Simulation summary

G0W0+BSE gives BaTiF6 (R-3m) (-1.2% uniaxial strain along [11-20]) a binding energy of the lowest direct exciton of 2.997 eV, an energy of the lowest bright exciton of 6.284 eV and a refractive index at 589 nm with excitons of 1.613. HSE06+BSE gives C6H16Ga2Cl4N2 (P-1) a binding energy of the lowest direct exciton of 1.887 eV, an energy of the lowest bright exciton of 4.880 eV and a refractive index at 589 nm with excitons of 1.738.